{"formula": "Ti4AgAl5", "sg": "P4/mmm", "xc": "PBEsol+DMFT", "electronic heat capacity coefficient γ [mJ/(mol K²)]": 23.61}
{"formula": "Be₂Zr₃B₄", "sg": "C2/m", "xc": "r²SCAN", "energy above hull [meV/atom]": 12, "cohesive energy [eV/atom]": 6.28, "states at Fermi level [per eV per atom]": 0.29, "unenhanced Sommerfeld coefficient [mJ/(mol K²)]": 6.12, "density [g/cm³]": 5.52}
{"formula": "PtCa₂Ge", "sg": "Amm2", "xc": "r²SCAN", "energy above hull [meV/atom]": 70, "cohesive energy [eV/atom]": 4.29, "states at Fermi level [per eV per atom]": 0.54, "unenhanced Sommerfeld coefficient [mJ/(mol K²)]": 5.08, "density [g/cm³]": 5.80, "formation energy with spin-orbit coupling [eV/atom]": -0.841}
{"formula": "Ni₉Pd₂Li", "sg": "P3̄m1", "case": "on the lattice of LiPd2Cu9", "xc": "PBEsol+DMFT", "electronic heat capacity coefficient γ [mJ/(mol K²)]": 332.4}
{"formula": "Ga₃LaSr", "sg": "Cmcm", "xc": "r²SCAN", "energy above hull [meV/atom]": 11, "cohesive energy [eV/atom]": 3.53, "states at Fermi level [per eV per atom]": 0.51, "unenhanced Sommerfeld coefficient [mJ/(mol K²)]": 6.05, "density [g/cm³]": 5.42}
{"formula": "Fe₂ScSiC", "sg": "Cmcm", "xc": "r²SCAN", "energy above hull [meV/atom]": 6, "cohesive energy [eV/atom]": 5.55, "states at Fermi level [per eV per atom]": 0.36, "unenhanced Sommerfeld coefficient [mJ/(mol K²)]": 4.20, "density [g/cm³]": 5.27}
{"formula": "BaSrAl4", "sg": "F-43m", "xc": "r²SCAN", "energy above hull [meV/atom]": 51, "cohesive energy [eV/atom]": 3.28, "states at Fermi level [per eV per atom]": 0.48, "unenhanced Sommerfeld coefficient [mJ/(mol K²)]": 6.84, "density [g/cm³]": 3.75}
{"formula": "Au₅Li", "sg": "Cmmm", "xc": "r²SCAN", "energy above hull [meV/atom]": 0.0, "cohesive energy [eV/atom]": 3.36, "states at Fermi level [per eV per atom]": 0.25, "unenhanced Sommerfeld coefficient [mJ/(mol K²)]": 3.54, "density [g/cm³]": 16.38, "formation energy with spin-orbit coupling [eV/atom]": -0.252}